| crystal | symmetry | theory | result |
|---|---|---|---|
| KBF4 (potassium fluoroborate) | R3m | PBE | volume of the unit cell (hexagonal axes, 18 atoms) 278.1 Å³; volume per atom 15.45 Å³ |
| MgZnSe2 | P63mc | PBEsol | volume of the unit cell 193.7 Å³; number of formula units Z 2 |